PET-OMAD-S (machine-learned potential) gives Ga₃AlBSb₅ (Imm2, No. 44) (remark: without LO-TO splitting) a highest-frequency Γ mode without LO–TO splitting of 483 cm-1.